{"formula": "CdZn2O3", "sg": "Cc", "case": "(010) face, terminated by CdZnO over O, from the bulk band edges", "xc": "HSE06", "surface IP [eV]": 6.54}
{"formula": "C6H4Cl2CuN2S", "sg": "P21/m", "case": "(010) face, terminated by H over C, from the bulk band edges", "xc": "r²SCAN+rVV10", "surface IP [eV]": 5.51}
{"formula": "MgO", "sg": "Fm-3m", "case": "(100) surface", "xc": "r²SCAN+rVV10", "surface IP [eV]": 5.46, "expt.": "surface ionisation energy = 6.7 eV (rock-salt, (100) face)"}
{"formula": "Cu2ZnSnTe2Se2", "sg": "C2", "case": "(100) face", "xc": "r2SCAN", "surface IP [eV]": 4.84}
{"formula": "Cs2RbFe(CN)6", "sg": "P21/c", "case": "(001) surface, ending in N (out of CsN) over Cs (out of CsN) and C, from the bulk band edges", "xc": "r2SCAN", "surface IP [eV]": 5.70}
{"formula": "ZnGaON", "sg": "Pmc21", "case": "(110) surface, ending in ZnGaON over ZnGaON, from the bulk band edges", "xc": "HSE06", "surface IP [eV]": 6.74}
{"formula": "Ba5As4", "sg": "Cmce", "case": "(001) face, terminated by 2 Ba over As, from the bulk band edges", "xc": "r²SCAN+rVV10", "surface IP [eV]": 2.08}
{"formula": "Cu2GeSe3", "sg": "Pnma", "case": "(010) face", "xc": "r2SCAN", "surface IP [eV]": 4.98}